Simulation summary

1. rhombohedral Cu2MgSn3S8 (R-3m), holes: r2SCAN with spin–orbit coupling (remark: The undoped crystal's own electrons and holes change the coefficient by 10 μV/K or more up to 10¹⁸ per cm³ at 600 K and up to 10¹⁹ at 900 K, and the second set's often at heavier doping and lower temperature too. Those values, of which some even have their sign reversed, hang on the gap, and on giving electrons and holes the same relaxation time. r2SCAN usually makes a gap too narrow. HSE06 gives these bands a gap of 1.40 eV) maximum PF/τ at 300 K 39 ×10¹⁰ W/(m K² s), maximum PF/τ at 600 K 52 ×10¹⁰ W/(m K² s), maximum PF/τ at 900 K 55 ×10¹⁰ W/(m K² s)
2. Hf3SiO8 (I-42m), holes: HSE06 with spin–orbit coupling maximum PF/τ at 300 K 24 ×10¹⁰ W/(m K² s), maximum PF/τ at 600 K 44 ×10¹⁰ W/(m K² s), maximum PF/τ at 900 K 48 ×10¹⁰ W/(m K² s)
3. Ag2SnSiTe4 (Fmm2), electrons: r2SCAN with spin–orbit coupling (remark: The undoped crystal's own electrons and holes change the coefficient by 10 μV/K or more up to 10¹⁸ per cm³ at 600 K and up to 10¹⁹ at 900 K, and the second set's often at heavier doping and lower temperature too. Those values hang on the gap, and on giving electrons and holes the same relaxation time. r2SCAN usually makes a gap too narrow. HSE06 gives these bands a gap of 0.70 eV) maximum PF/τ at 300 K 27 ×10¹⁰ W/(m K² s), maximum PF/τ at 600 K 65 ×10¹⁰ W/(m K² s), maximum PF/τ at 900 K 90 ×10¹⁰ W/(m K² s)
4. orthorhombic SrLa2O4 (Cmcm), holes: r2SCAN with spin–orbit coupling maximum PF/τ at 300 K 27 ×10¹⁰ W/(m K² s), maximum PF/τ at 600 K 43 ×10¹⁰ W/(m K² s), maximum PF/τ at 900 K 47 ×10¹⁰ W/(m K² s)
5. orthorhombic MgCdTe2 (Pmc2_1), conduction electrons: HSE06 with spin–orbit coupling maximum PF/τ at 300 K 1.6 ×10¹⁰ W/(m K² s), maximum PF/τ at 600 K 4.3 ×10¹⁰ W/(m K² s), maximum PF/τ at 900 K 14 ×10¹⁰ W/(m K² s)
6. CaZn2Sb2 (P-3m1), holes: r2SCAN with spin–orbit coupling (remark: The undoped crystal's own electrons and holes change the coefficient by 10 μV/K or more up to 10¹⁹ per cm³ at 300 K, up to 10¹⁹ at 600 K and up to 10²⁰ at 900 K, and the second set's often at heavier doping and lower temperature too. Those values, of which some even have their sign reversed, hang on the overlap, and on giving electrons and holes the same relaxation time. r2SCAN can close a real gap. HSE06 gives these bands a gap of 0.27 eV) maximum PF/τ at 300 K 3.9 ×10¹⁰ W/(m K² s), maximum PF/τ at 600 K 9.6 ×10¹⁰ W/(m K² s), maximum PF/τ at 900 K 16 ×10¹⁰ W/(m K² s)
7. tetragonal BaGaAlS4 (P4/nbm), conduction electrons: HSE06 with spin–orbit coupling maximum PF/τ at 300 K 2.7 ×10¹⁰ W/(m K² s), maximum PF/τ at 600 K 8.6 ×10¹⁰ W/(m K² s), maximum PF/τ at 900 K 17 ×10¹⁰ W/(m K² s)
8. InGa2Sb3 (Cc), holes: r2SCAN with spin–orbit coupling (remark: The undoped crystal's own electrons and holes change the coefficient by 10 μV/K or more up to 10¹⁸ per cm³ at 300 K, up to 10¹⁹ at 600 K and up to 10¹⁹ at 900 K, and the second set's often at heavier doping and lower temperature too. Those values, of which some even have their sign reversed, hang on the gap, and on giving electrons and holes the same relaxation time. r2SCAN usually makes a gap too narrow. HSE06 gives these bands a gap of 0.40 eV) maximum PF/τ at 300 K 4.0 ×10¹⁰ W/(m K² s), maximum PF/τ at 600 K 13 ×10¹⁰ W/(m K² s), maximum PF/τ at 900 K 26 ×10¹⁰ W/(m K² s)